- Zr2As3Se [P4mm]: DFT-r2SCAN magnetic moment 0.00 μB per formula unit
- PdMgCa2Ba [P4/mmm]: DFT-r2SCAN magnetic moment 0.82 μB per formula unit
- CaBaO2 [R-3m]: r2SCANh magnetic moment 0.00 μB per formula unit
- Ga2AuTi5 [I4/mcm]: DFT-r2SCAN magnetic moment 0.00 μB per formula unit
- Zr4MgC4O [I4/m]: DFT-r2SCAN magnetic moment 0.00 μB per formula unit
- Cd2Mn3SSe4 [R3m]: DFT-r2SCAN (remark: not the ground state) magnetic moment 15.0 μB per formula unit
- Pr2SeS2 [I-42d]: HSE06+D3 (remark: 4f moments left out) magnetic moment 0.00 μB per formula unit
- Li2CuC3N3 [P3m1]: DFT-r2SCAN magnetic moment 0.00 μB per formula unit
- IrZnLi4O6 [C2]: DFT-HSE06 magnetic moment 0.00 μB per formula unit
- Co2RhLiC [P4/mmm]: DFT-PBEsol (remark: another spin order may be lower) magnetic moment 1.88 μB per formula unit
- Al3HfSi [Pbcm]: DFT-r2SCAN magnetic moment 0.00 μB per formula unit
- CoGa2S4 [I-4]: HISS (remark: other calculations of this phase find no net moment) magnetic moment 3.00 μB per formula unit
- Ca3Ni4MnS8O32 [C2/m]: r2SCAN+U (remark: the magnetic order is undecided) magnetic moment 1.00 μB per formula unit
- Ir3Mn2La [P6/mmm]: DFT-r2SCAN magnetic moment 7.0 μB per formula unit
- PdCoMn2 [P4/mmm]: revPBE magnetic moment 9.09 μB per formula unit
- Os3Zr5C [P4/nmm]: DFT-r2SCAN magnetic moment 0.00 μB per formula unit
- α-MgH2 [P42/mnm]: DFT-r2SCAN magnetic moment 0.00 μB per formula unit
- W4O11 [P2/c]: DFT-r2SCAN magnetic moment 0.00 μB per formula unit
- MgHgCdZnTe4 [I-4]: HSE06+D3 magnetic moment 0.00 μB per formula unit
- Cu13La [Fm-3c]: DFT-r2SCAN magnetic moment 0.00 μB per formula unit
- CuCaSb [P63/mmc]: r2SCAN+rVV10 magnetic moment 0.00 μB per formula unit
- MnNa2N2 [P-3m1]: DFT-PBEsol magnetic moment 2.38 μB per formula unit
- Al3Ir2NiY3 [P-62m]: DFT-r2SCAN magnetic moment 0.00 μB per formula unit
- D022 Ni3Mo: DFT-r2SCAN magnetic moment 0.00 μB per formula unit